Computed values

We ran DFT-r2SCAN on Ho2 Ni12 P7 (P-6, no. 174) and found that its absorption cross section per particle volume (C_abs/V) for a small sphere immersed in water, 400 to 700 nm is 18 μm²/μm³ and its absorption cross section per particle volume (C_abs/V) for a small sphere immersed in water, 700 to 1350 nm is 6.3 μm²/μm³.

We ran DFT-r2SCAN on the (110) surface of Cs2CuNbS4 (Imm2) and found that its surface ionization energy is 4.22 eV.